First-principles data

compound; space group; theory; p-type pinning energy E_pin(p) − E_VBM [eV]; n-type pinning energy below the conduction band minimum [eV]
CaZr2TeO8; Cmmm; r2SCAN with HSE06 band edges; 1.84; 0.92